At the r2SCAN with HSE06's shift level, amorphous gallium-germanium-antimony-tellurium (7 at.% Ga, 22 at.% Ge, 22 at.% Sb and 49 at.% Te) (remark: a learned potential made the glass) shows a refractive index at 1550 nm of 4.751.